Calculated properties

## rhombohedral AlO6Sc3 in R-3
r2SCAN0 results
cell volume (hexagonal axes, 60 atoms): 649.8 Å³
volume per atom: 10.83 Å³

## Tl2Mn4O9 in C2/m
PBE+U results
unit cell volume (Z = 4): 811.8 Å³
volume per atom: 13.53 Å³

## BePd2 in I4/mmm
PET-OMat-S (machine-learned potential) results
unit cell volume: 75.80 Å³
number of formula units Z: 2

## kutnahorite (C2CaMnO6)
r2SCAN+U results
cell volume V (hexagonal axes): 337.2 Å³
number of atoms in the cell: 30

## orthorhombic H3NiZr in Cmcm
DFT (r2SCAN) results
cell volume V: 157.6 Å³
number of formula units Z: 4
volume per atom: 7.880 Å³

## β-elemental tin in I4_1/amd
DFT (PBEsol) results
cell volume (4 atoms): 107.4 Å³

## trigonal Cl2H4Y3 in P-3m1
DFT (PBE) results
unit cell volume: 158.4 Å³
number of formula units Z: 1
volume per atom: 17.60 Å³

## Ca3(PO4)2 in R-3m
DFT (r2SCAN) results
unit cell volume (hexagonal axes): 443.8 Å³
number of formula units Z: 3

## hexagonal CdPb in P-6m2
PBE+D3(BJ)+SOC results
volume of the unit cell: 53.45 Å³
number of atoms in the cell: 2

## tetragonal AlCu2Ti in P4/mmm
DFT (r2SCAN) results
conventional cell volume (4 atoms): 54.66 Å³

## orthorhombic F2GaH2N in Cmcm
r2SCAN+rVV10 results
unit cell volume: 221.8 Å³
number of formula units Z: 4

## Ga2UO6 in Cm
r2SCAN+rVV10 results
cell volume: 216.7 Å³
number of formula units Z: 2

## rhombohedral CoNi2Pd in R-3m
PET-OMat-S (machine-learned potential) results
cell volume (hexagonal axes): 145.1 Å³
number of atoms in the cell: 12
volume per atom: 12.09 Å³

## orthorhombic AlInNSb in Pmm2
PET-OMat-S (machine-learned potential) results
remark: doubtful: it relaxed to a cell whose proportions differ from the given one's by over 8%
unit cell volume (4 atoms): 86.31 Å³
volume per atom: 21.58 Å³

## Hf3ZrO8 in P1
DFT (PBEsol) results
unit cell volume: 131.7 Å³
number of atoms in the cell: 12

## triclinic In3La2S2Se4Y in P-1
hybrid DFT (HSE06) results
volume of the unit cell (12 atoms): 358.5 Å³